Simulation summary

Compound & Space group & System & Method & Remark & Result \\
\hline
AlPd$_5$Sb & P4/mmm, No. 123 & - & r2SCAN & - & electrons per atom (filled shells, Sb 5p) 3.3; band centre from the Fermi level (filled shells, Sb 5p) -4.12 eV \\
MoNi7 & P-6m2 & -1% biaxial strain in the (0001) plane & r2SCAN & - & strain normal to the (0001) plane 0.731 % \\
(110)-oriented Zn$_5$Cu$_4$ surface & I4/mmm, No. 139 & 11.2 Å thick & r2SCAN+D4 & doubtful & density of states within about 0.2 eV of the Fermi level 0.240 states/eV per atom \\
KZnAs & P63/mmc & holes & r2SCAN with spin–orbit coupling & The undoped crystal's own electrons and holes change the coefficient by 10 μV/K or more up to 10¹⁸ per cm³ at 900 K, and the second set's often at heavier doping and lower temperature too. Those values hang on the gap, and on giving electrons and holes the same relaxation time. r2SCAN usually makes a gap too narrow. HSE06 gives these bands a gap of 1.15 eV & Seebeck coefficient at 600 K (doping 1e+18 per cm³) 529 μV/K; Seebeck coefficient at 600 K (doping 1e+19 per cm³) 338 μV/K; Seebeck coefficient at 600 K (doping 1e+20 per cm³) 185 μV/K; Seebeck coefficient at 600 K (doping 1e+21 per cm³) 76 μV/K \\
LaNi$_2$(111)/InF$_3$(0001) junction & - & - & r2SCAN+rVV10 & - & shortest distance across 2.32 Å; interface dipole -2.24 eV \\
Tl2MoO4 & C2 & - & r2SCAN & - & electron effective mass 2.70 electron masses \\
CaSr$_2$AsN & Imma, No. 74 & - & r2SCAN with spin–orbit coupling & The undoped crystal's own electrons and holes change the coefficient by 10 μV/K or more up to 10¹⁸ per cm³ at 900 K, and the second set's often at heavier doping and lower temperature too. Those values hang on the gap, and on giving electrons and holes the same relaxation time. r2SCAN usually makes a gap too narrow. HSE06 gives these bands a gap of 1.09 eV & undoped conductivity over relaxation time (600 K) 0.0023 ×10¹⁸ per Ω m s; undoped conductivity over relaxation time (900 K) 0.048 ×10¹⁸ per Ω m s \\
Sb2Se2Te & R-3m & - & rVV10 & - & lowest optical phonon at the zone centre (negative if imaginary) 43.13 cm⁻¹ \\
ordered In$_{0.5}$Al$_{0.5}$Sb & I$\bar{4}$2d, No. 122 & - & r2SCAN & - & computed least direct gap 0.98 eV \\
Ba$_{0.5}$Pb$_{0.5}$Zr$_{0.25}$Hf$_{0.75}$O$_3$/SrHfO$_3$ heterojunction, (001) orientation, at the in-plane lattice constant of SrHfO$_3$ & - & - & a dielectric-dependent hybrid with spin–orbit coupling & - & hole barrier from the first layer into the second 0.892 eV; computed first layer's gap 4.187 eV; computed second layer's gap 6.437 eV \\
Mg8In2Sn & C2/m & - & r2SCAN & - & computed band gap 0.00 eV \\
SrIn2S4 & Fddd & S on In's site, site 32h at 0.09 0 0.95 & r2SCAN+rVV10 with HSE06 band edges & - & emission width at 300 K (electron capture at charge 0) 0.44 eV \\
P6/mmm LaGa2(0001) on Pnma BeAl2O4(100) & - & - & r2SCAN+rVV10 with HSE06 band edges & this method failed a lab check: a barrier's change between two metals on one substrate & electron barrier 3.86 eV; hole barrier 4.54 eV \\
AuBa$_7$Sb$_2$O$_2$ & I4/mmm, No. 139 & - & r2SCAN+rVV10 & - & field gradient Vzz (Sb) -6.01 ×10²¹ V/m²; field gradient's asymmetry (Sb) 0.09; quadrupole coupling size (Sb) 78.9 MHz; highest NQR line (Sb) 23.6 MHz; field gradient Vzz (O) 2.65 ×10²¹ V/m²; field gradient's asymmetry (O) 0.02 \\
RbFeNpN3 & P-1 & - & r2SCAN & - & electron density of states mass 4.8 m_e; effective density of conduction states at 300 K 2.7e+20 per cm³; distance to the next conduction band of its spin 0.02 eV; hole mass 3.1 m_e; hole density of states mass 4.4 m_e; effective density of valence states at 300 K 2.3e+20 per cm³ \\
CuTlSbBr$_6$ & C2, No. 5 & - & HSE06 & - & computed band gap 1.31 eV \\